PBEsol run on La3AuAl3Si2 (lanthanum gold aluminum silicide) (P-62m) finished: unit cell volume = 197.2 Å³, number of atoms in the cell = 9, volume per atom = 21.91 Å³
HSE06 run on Mg4CdAl3Cr4S16 (P2/m) finished: unit cell volume (28 atoms) = 537.6 Å³
PBEsol run on Mg2RuIn (P63/mmc) finished: unit cell volume (8 atoms) = 152.6 Å³
PBEsol run on Co3NiGe2Si2 (Pm) finished: unit cell volume (Z = 1) = 97.25 Å³